Within r²SCAN+rVV10 shifted to the HSE06 gap, C20H34N2NiO10 (space group P-1, No. 2) is found to have a RI at 589 nm (vibration direction 29° from b) of 1.58, a refractive index at 589 nm at 36° to the c axis of 1.70 and a refractive index at 589 nm in a direction 55° from the a axis of 1.74.
C10H10Cl2N2OS (space group P-1, No. 2) was studied in r²SCAN+rVV10 shifted to the HSE06 gap, where its RI at 589 nm (vibration direction 42° from b) equals 1.60, its refractive index at 589 nm at 46° to the c axis equals 1.96 and its refractive index at 589 nm in a direction 40° from the a axis equals 2.10.
RbNa2MnS4 (space group I-42m, No. 121) was studied in r²SCAN+rVV10 shifted to the HSE06 gap, where its refractive index for 589 nm light polarised normal to the c axis equals 2.90 and its index of refraction along c at a wavelength of 589 nm equals 2.89.
Within r²SCAN+rVV10 shifted to the HSE06 gap, ZrGeTeSe3 (space group Cmc21, No. 36) is found to have an index of refraction for a-polarized light (589 nm) of 3.48, a real part of the refractive index for E ∥ b at 589 nm of 3.50 and an index of refraction along c at a wavelength of 589 nm of 3.72.
Within r²SCAN shifted to the HSE06 gap, kröhnkite-type Na2Cd(SO4)2·2H2O is found to have a refractive index at 589 nm at 21° to the c axis of 1.57, a real part of the refractive index for E ∥ b at 589 nm of 1.58 and a refractive index at 589 nm in a direction 38° from the a axis of 1.60.